Simulation summary

Task: estimate the DFT (LDA) result for Ti₂AlC MAX phase.
Answer: average volume per atom 13.2 Å3/atom